{"compound": "α-Al", "method": "CHGNet 0.3.0 (machine-learned potential)", "unit cell volume (4 atoms) [Å³]": 66.10, "volume per atom [Å³]": 16.53}
{"compound": "Fe5NiSi2", "space_group": "#115", "method": "r2SCAN", "unit cell volume (Z = 1) [Å³]": 88.61}
{"compound": "α-GeTe", "space_group": "R3m", "method": "PBEsol", "unit-cell volume (hexagonal axes, Z = 3) [Å³]": 157.1}
{"compound": "RhCoCu4Al6", "space_group": "#10", "method": "SevenNet-l3i5 (machine-learned potential)", "volume of the conventional unit cell [Å³]": 164.6, "number of formula units Z": 1, "volume per atom [Å³]": 13.71}
{"compound": "Rb5TlC2O6F2", "space_group": "#6", "method": "HSE06", "unit cell volume [Å³]": 312.2, "number of atoms in the cell": 16, "volume per atom [Å³]": 19.52}
{"compound": "RbAgSnBi2", "space_group": "#164", "method": "r2SCAN+rVV10", "unit cell volume [Å³]": 2768, "number of formula units Z": 16, "volume per atom [Å³]": 34.60}
{"compound": "LaMnGe2", "space_group": "#141", "method": "PBE", "cell volume V (Z = 8) [Å³]": 672.3, "volume per atom [Å³]": 21.01}
{"compound": "Cu2GeSe3", "space_group": "Cmc21", "method": "r2SCAN", "volume of the unit cell [Å³]": 517.6, "number of atoms in the cell": 24, "volume per atom [Å³]": 21.57}
{"compound": "Ba3Pd3Zn8", "space_group": "#71", "method": "r2SCAN", "unit cell volume [Å³]": 618.0, "number of atoms in the cell": 28}
{"compound": "Y2GaP3", "space_group": "#31", "method": "r2SCAN+rVV10", "volume of the conventional unit cell (48 atoms) [Å³]": 1059}
{"compound": "La3Ta2N5O2", "space_group": "#139", "method": "PBEsol", "volume of the conventional unit cell (Z = 2) [Å³]": 336.6, "volume per atom [Å³]": 14.03}
{"compound": "Cs3InH6", "space_group": "#87", "method": "r2SCAN", "cell volume V [Å³]": 2127, "number of atoms in the cell": 100, "volume per atom [Å³]": 21.27}
{"compound": "Cu2ZrN2", "space_group": "#164", "method": "PET-OMAD-S (machine-learned potential)", "unit cell volume [Å³]": 53.83, "number of atoms in the cell": 5, "volume per atom [Å³]": 10.77}
{"compound": "BaRaCaSeO6", "space_group": "#216", "method": "PBEsol", "cell volume V [Å³]": 557.4, "number of formula units Z": 4}
{"compound": "Hf2ZrS6", "space_group": "#148", "method": "PBE+D3(BJ)", "unit-cell volume (hexagonal axes, 27 atoms) [Å³]": 583.2, "volume per atom [Å³]": 21.60}
{"compound": "YNi5", "space_group": "#191", "method": "PBEsol", "conventional cell volume (Z = 1) [Å³]": 78.22}